Simulation summary

Q: What does r²SCAN and r²SCAN+rVV10 give for monoclinic Zr(H2PO4)(PO4)·2H2O (P21) (remark: signs depend on the cell's orientation)?
A: The Pockels tensor component r43 is 1.04 pm/V, the Pockels tensor component r22 is -1.03 pm/V, the Pockels tensor component r52 is -0.53 pm/V, the Pockels tensor component r32 is 0.37 pm/V, the Pockels tensor component r12 is 0.33 pm/V and the Pockels tensor component r61 is 0.27 pm/V.

Task: estimate the DFT-r2SCAN result for monoclinic Ag2 Ge1 S3 (Cc) (remark: signs depend on the cell's orientation).
Answer: Pockels tensor component r13 1.48 pm/V, Pockels tensor component r33 -1.44 pm/V, Pockels tensor component r31 -0.89 pm/V and Pockels tensor component r53 -0.41 pm/V

Q: What does r²SCAN and r²SCAN+rVV10 give for triclinic P1 S1 Sb1 (P1) (remark: signs depend on the cell's orientation)?
A: The Pockels tensor component r63 is 1.99 pm/V, the Pockels tensor component r53 is -1.68 pm/V, the Pockels tensor component r13 is -1.37 pm/V, the Pockels tensor component r52 is 1.37 pm/V, the Pockels tensor component r31 is -0.77 pm/V and the Pockels tensor component r43 is 0.39 pm/V.

Q: What does DFT-r2SCAN give for CeHf7O16 (P1) (remark: signs depend on the cell's orientation)?
A: The Pockels tensor component r53 is -1.31 pm/V, the Pockels tensor component r21 is 1.24 pm/V, the Pockels tensor component r33 is 0.86 pm/V, the Pockels tensor component r13 is 0.67 pm/V, the Pockels tensor component r51 is 0.50 pm/V and the Pockels tensor component r52 is -0.45 pm/V.

Q: What does DFT-r2SCAN give for CdZnSi2P4 (I-4) (remark: signs depend on the cell's orientation)?
A: The Pockels tensor component r41 is -2.87 pm/V, the Pockels tensor component r63 is -2.86 pm/V, the Pockels tensor component r51 is 0.08 pm/V and the Pockels tensor component r13 is 0.07 pm/V.

Q: What does r²SCAN and r²SCAN+rVV10 give for monoclinic Ag2 Hg1 S3 Si1 Te1 (Cm) (remark: signs depend on the cell's orientation)?
A: The Pockels tensor component r42 is 8.80 pm/V, the Pockels tensor component r11 is -7.03 pm/V, the Pockels tensor component r13 is -5.82 pm/V, the Pockels tensor component r51 is -5.13 pm/V, the Pockels tensor component r53 is -3.29 pm/V and the Pockels tensor component r23 is 3.14 pm/V.

Task: estimate the DFT-r2SCAN result for CaGeN2 (I-42d) (remark: signs depend on the cell's orientation).
Answer: Pockels tensor component r63 -3.21 pm/V and Pockels tensor component r41 -1.79 pm/V

Task: estimate the r²SCAN and r²SCAN+rVV10 result for SeS (C2) (remark: signs depend on the cell's orientation).
Answer: Pockels tensor component r61 4.22 pm/V, Pockels tensor component r12 4.01 pm/V, Pockels tensor component r63 3.36 pm/V, Pockels tensor component r41 2.49 pm/V, Pockels tensor component r22 1.94 pm/V and Pockels tensor component r52 1.65 pm/V